r²SCAN+rVV10 gives C15H10N4O2 [P-1] a distance between the nearest carbon and hydrogen atoms of 1.08 Å, a distance between the nearest carbon and oxygen atoms of 1.21 Å, a nearest-neighbour N–N distance of 1.29 Å, a distance between the nearest carbon and nitrogen atoms of 1.36 Å and a nearest-neighbour C–C distance of 1.38 Å.

DFT (r2SCAN) predicts that Hf6IrSn [R-3] has a distance between the nearest hafnium and iridium atoms of 2.74 Å and a distance between the nearest hafnium and tin atoms of 3.11 Å.